{"formula": "orthorhombic PtFe₃", "sg": "Immm, orthorhombic", "xc": "r2SCAN", "Fe–Fe nearest-neighbor distance [Å]": 2.49, "dNN(Fe–Pt) [Å]": 2.57}
{"formula": "tetragonal MnLi₂Cl₄", "sg": "I4̄2m, tetragonal", "xc": "WC", "remark": "doubtful", "direction-averaged hole mass mh (harmonic mean) [m_0]": 2.642}
{"formula": "Ca2Pt6Sb", "sg": "C2/m", "case": "121Sb Mössbauer spectrum", "xc": "r2SCAN", "Sb IS vs. InSb [mm/s]": 2.99, "Mössbauer quadrupole coupling of antimony [mm/s]": 4.39, "electric field gradient Vzz at Sb [×10²¹ V/m²]": -10.0, "EFG asymmetry parameter η at the Sb site": 0.29}
{"formula": "monoclinic NiFeMo", "sg": "C2/m, monoclinic", "xc": "r2SCAN", "electric field gradient Vzz at Fe [×10²¹ V/m²]": -2.87, "EFG asymmetry parameter η at the Fe site": 0.43, "electric field gradient Vzz at Ni [×10²¹ V/m²]": 2.79, "EFG asymmetry parameter η at the Ni site": 0.64, "abs(CQ) for Ni [MHz]": 10.9, "highest-frequency Ni NQR line [MHz]": 5.83}
{"formula": "spinel Cr₂CdSe₄", "xc": "r2SCAN", "conduction-band effective mass [m_0]": 0.52}
{"formula": "Cs2RbSnF6", "sg": "R-3m", "xc": "r2SCAN", "energy above the ground-state hull [meV/atom]": 69, "cohesive energy Ec [eV per atom]": 3.89, "volumetric mass density [g/cm^3]": 4.12, "formation energy with SOC [eV per atom]": -2.825}
{"formula": "orthorhombic Cu₃GdSr₂O₇", "sg": "Pmmm, orthorhombic", "xc": "r2SCAN", "mean atomic volume [Å^3/atom]": 12.5}
{"formula": "monoclinic TlRbO", "sg": "C2/m, monoclinic", "xc": "r2SCAN+rVV10", "oxygen 2p occupation number per atom": 5.0, "VBM-referenced center of mass of the occupied O 2p partial DOS [eV]": -1.87}
{"formula": "monoclinic FeCl₂", "sg": "C2/m, monoclinic", "xc": "r2SCAN+U+rVV10", "elastic constant C11 [GPa]": 75.2, "elastic constant C12 [GPa]": 21.6, "elastic constant C13 [GPa]": 10.4, "elastic constant C22 [GPa]": 83.7, "elastic constant C23 [GPa]": 9.9, "elastic constant C33 [GPa]": 28.2}
{"formula": "monoclinic ThRb₅O₅", "sg": "C2/m, monoclinic", "xc": "r2SCAN", "E_form [eV per atom]": -1.91}
{"formula": "orthorhombic Al₂CuMo", "sg": "Cmmm, orthorhombic", "xc": "r2SCAN", "mean Mo Bader volume [Å3]": 22.5, "mean Cu Bader volume [Å3]": 15.6, "mean Al Bader volume [Å3]": 9.5}
{"formula": "monoclinic Ga₅Ca₃", "sg": "P2₁/m, monoclinic", "case": "Si at the Ga position (site 1 of 3), 1 in 20", "xc": "N12", "remark": "doubtful: it includes the strain energy of another functional's geometry", "substitutional energy [eV]": 0.11}
{"formula": "orthorhombic RuPt₅Ge₂Si", "sg": "Amm2, orthorhombic", "xc": "PBEsol", "lowest Γ-point phonon frequency excluding acoustic modes (imaginary reported as negative) [cm^-1]": 54.84, "EPC constant λ": 0.434, "electron mean free path (EMFP) at 300 K [nm]": 4.136}
{"formula": "tetragonal Ti₂Y₂Ge₂C", "sg": "I4/mmm, tetragonal", "xc": "r2SCAN", "dNN(Ti–C) [Å]": 2.09, "dNN(Y–C) [Å]": 2.50, "dNN(Ti–Ge) [Å]": 2.82}
{"formula": "monoclinic MoNa₂Cl₄F₂", "sg": "C2/m, monoclinic", "xc": "LDA", "remark": "doubtful: it includes the strain energy of another functional's geometry", "E_form [eV per atom]": -2.10}
{"formula": "tetragonal Zn₅OS₄", "sg": "I4̄, tetragonal", "xc": "r2SCAN+rVV10", "modulus of elasticity in shear [GPa]": 37, "modulus of elasticity in tension [GPa]": 97}